Computed values

aragonite (CaCO3) by DFT (PBEsol) → unit-cell volume (Z = 4) 221.8 Å³
WMo3Nb12 (I4/mmm) by SOGGA → unit-cell volume 535.4 Å³, number of formula units Z 2, volume per atom 16.73 Å³